At the SCAN level, Ni2SSe (P42/mcm) (remark: doubtful: it includes the strain energy of another functional's geometry) shows an energy relative to the P-4m2 order of -4.736 meV/atom.

According to HSE06, Ca7HfN6 (Ibam, no. 72) has a calculated least direct gap of 2.26 eV, a calculated band gap with spin-orbit coupling of 2.07 eV and a calculated least direct gap with spin-orbit coupling of 2.26 eV.